r2SCAN + SOC run on BaZnSn (P63/mmc), electrons (remark: The undoped crystal's own electrons and holes change the coefficient by 10 μV/K or more up to 10²¹ per cm³ at 300 K, up to 10²¹ at 600 K and up to 10²¹ at 900 K, and the second set's often at heavier doping and lower temperature too. Those values hang on the overlap, and on giving electrons and holes the same relaxation time. r2SCAN can close a real gap) finished: thermoelectric power at 900 K and a carrier density of 1e+19 cm⁻³ = -10 μV K⁻¹, thermoelectric power at 900 K and a carrier density of 1e+20 cm⁻³ = -14 μV K⁻¹, thermoelectric power at 900 K and a carrier density of 1e+21 cm⁻³ = -42 μV K⁻¹
r2SCAN + SOC run on Ba2Bi2SSr2 (I4/mmm), electrons (remark: The undoped crystal's own electrons and holes change the coefficient by 10 μV/K or more up to 10¹⁸ per cm³ at 600 K and up to 10¹⁹ at 900 K, and the second set's often at heavier doping and lower temperature too. Those values hang on the gap, and on giving electrons and holes the same relaxation time. r2SCAN usually makes a gap too narrow) finished: thermoelectric power at 900 K and a carrier density of 1e+18 cm⁻³ = -118 μV K⁻¹, thermoelectric power at 900 K and a carrier density of 1e+19 cm⁻³ = -279 μV K⁻¹, thermoelectric power at 900 K and a carrier density of 1e+20 cm⁻³ = -154 μV K⁻¹, thermoelectric power at 900 K and a carrier density of 1e+21 cm⁻³ = -85 μV K⁻¹
HSE06 run on HoD3-type thulium trihydride, holes finished: thermoelectric power at 900 K and a carrier density of 1e+18 cm⁻³ = 26 μV K⁻¹, thermoelectric power at 900 K and a carrier density of 1e+19 cm⁻³ = 93 μV K⁻¹, thermoelectric power at 900 K and a carrier density of 1e+20 cm⁻³ = 122 μV K⁻¹
r2SCAN + SOC run on CdGaSm (P-62m), holes (remark: The undoped crystal's own electrons and holes change the coefficient by 10 μV/K or more up to 10²⁰ per cm³ at 300 K, up to 10²¹ at 600 K and up to 10²¹ at 900 K, and the second set's often at heavier doping and lower temperature too. Those values, of which some even have their sign reversed, hang on the overlap, and on giving electrons and holes the same relaxation time. r2SCAN can close a real gap. In the DFT code and without spin-orbit coupling, HSE06 gives these bands no gap) finished: thermoelectric power at 900 K and a carrier density of 1e+18 cm⁻³ = -23 μV K⁻¹, thermoelectric power at 900 K and a carrier density of 1e+19 cm⁻³ = -23 μV K⁻¹, thermoelectric power at 900 K and a carrier density of 1e+20 cm⁻³ = -19 μV K⁻¹, thermoelectric power at 900 K and a carrier density of 1e+21 cm⁻³ = 39 μV K⁻¹
HSE06 + SOC run on AgO6Y3 (P-1), electrons finished: thermoelectric power at 900 K and a carrier density of 1e+18 cm⁻³ = -733 μV K⁻¹, thermoelectric power at 900 K and a carrier density of 1e+19 cm⁻³ = -535 μV K⁻¹, thermoelectric power at 900 K and a carrier density of 1e+20 cm⁻³ = -338 μV K⁻¹, thermoelectric power at 900 K and a carrier density of 1e+21 cm⁻³ = -148 μV K⁻¹
r2SCAN + SOC run on aluminum selenide (Cc), electrons finished: thermoelectric power at 900 K and a carrier density of 1e+18 cm⁻³ = -621 μV K⁻¹, thermoelectric power at 900 K and a carrier density of 1e+19 cm⁻³ = -428 μV K⁻¹, thermoelectric power at 900 K and a carrier density of 1e+20 cm⁻³ = -262 μV K⁻¹, thermoelectric power at 900 K and a carrier density of 1e+21 cm⁻³ = -121 μV K⁻¹
HSE06 + SOC run on CsAsF6 (R-3), electrons finished: thermoelectric power at 900 K and a carrier density of 1e+18 cm⁻³ = -608 μV K⁻¹, thermoelectric power at 900 K and a carrier density of 1e+19 cm⁻³ = -410 μV K⁻¹, thermoelectric power at 900 K and a carrier density of 1e+20 cm⁻³ = -220 μV K⁻¹, thermoelectric power at 900 K and a carrier density of 1e+21 cm⁻³ = -68 μV K⁻¹
r2SCAN + SOC run on AlO6ScY2 (P21/c), electrons finished: thermoelectric power at 900 K and a carrier density of 1e+18 cm⁻³ = -702 μV K⁻¹, thermoelectric power at 900 K and a carrier density of 1e+19 cm⁻³ = -504 μV K⁻¹, thermoelectric power at 900 K and a carrier density of 1e+20 cm⁻³ = -309 μV K⁻¹, thermoelectric power at 900 K and a carrier density of 1e+21 cm⁻³ = -135 μV K⁻¹
r2SCAN + SOC run on columbite-type magnesium metavanadate (Pbcn), electrons (remark: The electrons are so heavy that they may hop rather than move in bands, which the calculation assumes) finished: thermoelectric power at 900 K and a carrier density of 1e+18 cm⁻³ = -849 μV K⁻¹, thermoelectric power at 900 K and a carrier density of 1e+19 cm⁻³ = -651 μV K⁻¹, thermoelectric power at 900 K and a carrier density of 1e+20 cm⁻³ = -452 μV K⁻¹, thermoelectric power at 900 K and a carrier density of 1e+21 cm⁻³ = -254 μV K⁻¹
HSE06 + SOC run on F6Ge2Zn (C2/c), holes finished: thermoelectric power at 900 K and a carrier density of 1e+18 cm⁻³ = 715 μV K⁻¹, thermoelectric power at 900 K and a carrier density of 1e+19 cm⁻³ = 517 μV K⁻¹, thermoelectric power at 900 K and a carrier density of 1e+20 cm⁻³ = 320 μV K⁻¹, thermoelectric power at 900 K and a carrier density of 1e+21 cm⁻³ = 136 μV K⁻¹
r2SCAN + SOC run on fluorite thorium dioxide, holes finished: thermoelectric power at 900 K and a carrier density of 1e+18 cm⁻³ = 892 μV K⁻¹, thermoelectric power at 900 K and a carrier density of 1e+19 cm⁻³ = 694 μV K⁻¹, thermoelectric power at 900 K and a carrier density of 1e+20 cm⁻³ = 495 μV K⁻¹, thermoelectric power at 900 K and a carrier density of 1e+21 cm⁻³ = 298 μV K⁻¹
HSE06 + SOC run on Ba2Cu3P4 (Ibam), holes finished: thermoelectric power at 900 K and a carrier density of 1e+18 cm⁻³ = -3 μV K⁻¹, thermoelectric power at 900 K and a carrier density of 1e+19 cm⁻³ = -3 μV K⁻¹, thermoelectric power at 900 K and a carrier density of 1e+20 cm⁻³ = -4 μV K⁻¹, thermoelectric power at 900 K and a carrier density of 1e+21 cm⁻³ = -13 μV K⁻¹
r2SCAN + SOC run on Ag2CdS2Se2Si (C2), holes (remark: The undoped crystal's own electrons and holes change the coefficient by 10 μV/K or more up to 10¹⁸ per cm³ at 900 K, and the second set's often at heavier doping and lower temperature too. Those values hang on the gap, and on giving electrons and holes the same relaxation time. r2SCAN usually makes a gap too narrow. HSE06 gives these bands a gap of 1.70 eV) finished: thermoelectric power at 900 K and a carrier density of 1e+18 cm⁻³ = 678 μV K⁻¹, thermoelectric power at 900 K and a carrier density of 1e+19 cm⁻³ = 528 μV K⁻¹, thermoelectric power at 900 K and a carrier density of 1e+20 cm⁻³ = 332 μV K⁻¹, thermoelectric power at 900 K and a carrier density of 1e+21 cm⁻³ = 155 μV K⁻¹
HSE06 + SOC run on BaN3W (C2/m), electrons finished: thermoelectric power at 900 K and a carrier density of 1e+18 cm⁻³ = -785 μV K⁻¹, thermoelectric power at 900 K and a carrier density of 1e+19 cm⁻³ = -587 μV K⁻¹, thermoelectric power at 900 K and a carrier density of 1e+20 cm⁻³ = -388 μV K⁻¹, thermoelectric power at 900 K and a carrier density of 1e+21 cm⁻³ = -190 μV K⁻¹
r2SCAN + SOC run on vanadium nitride (I41md), holes (remark: The undoped crystal's own electrons and holes change the coefficient by 10 μV/K or more up to 10¹⁹ per cm³ at 300 K, up to 10²⁰ at 600 K and up to 10²⁰ at 900 K, and the second set's often at heavier doping and lower temperature too. Those values hang on the gap, and on giving electrons and holes the same relaxation time. r2SCAN usually makes a gap too narrow. HSE06 gives these bands a gap of 0.34 eV) finished: thermoelectric power at 900 K and a carrier density of 1e+18 cm⁻³ = 35 μV K⁻¹, thermoelectric power at 900 K and a carrier density of 1e+19 cm⁻³ = 40 μV K⁻¹, thermoelectric power at 900 K and a carrier density of 1e+20 cm⁻³ = 87 μV K⁻¹, thermoelectric power at 900 K and a carrier density of 1e+21 cm⁻³ = 105 μV K⁻¹
HSE06 + SOC run on BiMgO3 (R3), holes finished: thermoelectric power at 900 K and a carrier density of 1e+18 cm⁻³ = 783 μV K⁻¹, thermoelectric power at 900 K and a carrier density of 1e+19 cm⁻³ = 585 μV K⁻¹, thermoelectric power at 900 K and a carrier density of 1e+20 cm⁻³ = 387 μV K⁻¹, thermoelectric power at 900 K and a carrier density of 1e+21 cm⁻³ = 188 μV K⁻¹
HSE06 + SOC run on BeMgTe2 (P-4m2), holes finished: thermoelectric power at 900 K and a carrier density of 1e+18 cm⁻³ = 637 μV K⁻¹, thermoelectric power at 900 K and a carrier density of 1e+19 cm⁻³ = 440 μV K⁻¹, thermoelectric power at 900 K and a carrier density of 1e+20 cm⁻³ = 258 μV K⁻¹, thermoelectric power at 900 K and a carrier density of 1e+21 cm⁻³ = 116 μV K⁻¹
HSE06 + SOC run on barium hexafluorostannate (R-3), electrons finished: thermoelectric power at 900 K and a carrier density of 1e+18 cm⁻³ = -576 μV K⁻¹, thermoelectric power at 900 K and a carrier density of 1e+19 cm⁻³ = -378 μV K⁻¹, thermoelectric power at 900 K and a carrier density of 1e+20 cm⁻³ = -191 μV K⁻¹, thermoelectric power at 900 K and a carrier density of 1e+21 cm⁻³ = -57 μV K⁻¹
r2SCAN + SOC run on FePTa (Pnma), holes (remark: The undoped crystal's own electrons and holes change the coefficient by 10 μV/K or more up to 10²¹ per cm³ at 300 K, up to 10²¹ at 600 K and up to 10²¹ at 900 K, and the second set's often at heavier doping and lower temperature too. Those values, of which some even have their sign reversed, hang on the overlap, and on giving electrons and holes the same relaxation time. r2SCAN can close a real gap. HSE06 gives these bands no gap) finished: thermoelectric power at 900 K and a carrier density of 1e+18 cm⁻³ = -3 μV K⁻¹, thermoelectric power at 900 K and a carrier density of 1e+19 cm⁻³ = -3 μV K⁻¹, thermoelectric power at 900 K and a carrier density of 1e+20 cm⁻³ = -3 μV K⁻¹, thermoelectric power at 900 K and a carrier density of 1e+21 cm⁻³ = 1 μV K⁻¹
r2SCAN + SOC run on SrAu2SnSe4 (I222), holes (remark: The undoped crystal's own electrons and holes change the coefficient by 10 μV/K or more up to 10¹⁸ per cm³ at 900 K, and the second set's often at heavier doping and lower temperature too. Those values hang on the gap, and on giving electrons and holes the same relaxation time. r2SCAN usually makes a gap too narrow. HSE06 gives these bands a gap of 1.28 eV) finished: thermoelectric power at 900 K and a carrier density of 1e+18 cm⁻³ = 503 μV K⁻¹, thermoelectric power at 900 K and a carrier density of 1e+19 cm⁻³ = 391 μV K⁻¹, thermoelectric power at 900 K and a carrier density of 1e+20 cm⁻³ = 200 μV K⁻¹, thermoelectric power at 900 K and a carrier density of 1e+21 cm⁻³ = 51 μV K⁻¹
r2SCAN + SOC run on BiHf2InPd2 (I-42d), holes (remark: The undoped crystal's own electrons and holes change the coefficient by 10 μV/K or more up to 10¹⁹ per cm³ at 600 K and up to 10²⁰ at 900 K, and the second set's often at heavier doping and lower temperature too. Those values, of which some even have their sign reversed, hang on the gap, and on giving electrons and holes the same relaxation time. HSE06 gives these bands a gap of 0.46 eV) finished: thermoelectric power at 900 K and a carrier density of 1e+18 cm⁻³ = -31 μV K⁻¹, thermoelectric power at 900 K and a carrier density of 1e+19 cm⁻³ = 31 μV K⁻¹, thermoelectric power at 900 K and a carrier density of 1e+20 cm⁻³ = 263 μV K⁻¹, thermoelectric power at 900 K and a carrier density of 1e+21 cm⁻³ = 133 μV K⁻¹
HSE06 + SOC run on CaF6Ge (Fm-3m), electrons finished: thermoelectric power at 900 K and a carrier density of 1e+18 cm⁻³ = -580 μV K⁻¹, thermoelectric power at 900 K and a carrier density of 1e+19 cm⁻³ = -383 μV K⁻¹, thermoelectric power at 900 K and a carrier density of 1e+20 cm⁻³ = -194 μV K⁻¹, thermoelectric power at 900 K and a carrier density of 1e+21 cm⁻³ = -59 μV K⁻¹
r2SCAN + SOC run on CaP7 (P21/c), holes (remark: The undoped crystal's own electrons and holes change the coefficient by 10 μV/K or more up to 10¹⁸ per cm³ at 900 K, and the second set's often at heavier doping and lower temperature too. Those values hang on the gap, and on giving electrons and holes the same relaxation time. r2SCAN usually makes a gap too narrow. HSE06 gives these bands a gap of 1.62 eV) finished: thermoelectric power at 900 K and a carrier density of 1e+18 cm⁻³ = 656 μV K⁻¹, thermoelectric power at 900 K and a carrier density of 1e+19 cm⁻³ = 509 μV K⁻¹, thermoelectric power at 900 K and a carrier density of 1e+20 cm⁻³ = 313 μV K⁻¹, thermoelectric power at 900 K and a carrier density of 1e+21 cm⁻³ = 124 μV K⁻¹
r2SCAN + SOC run on Li2ZnSn (Fm-3m), electrons (remark: The undoped crystal's own electrons and holes change the coefficient by 10 μV/K or more up to 10²¹ per cm³ at 300 K, up to 10²¹ at 600 K and up to 10²¹ at 900 K, and the second set's often at heavier doping and lower temperature too. Those values, of which some even have their sign reversed, hang on the overlap, and on giving electrons and holes the same relaxation time. r2SCAN can close a real gap. HSE06 gives these bands no gap) finished: thermoelectric power at 900 K and a carrier density of 1e+18 cm⁻³ = 7 μV K⁻¹, thermoelectric power at 900 K and a carrier density of 1e+19 cm⁻³ = 7 μV K⁻¹, thermoelectric power at 900 K and a carrier density of 1e+20 cm⁻³ = 7 μV K⁻¹, thermoelectric power at 900 K and a carrier density of 1e+21 cm⁻³ = 6 μV K⁻¹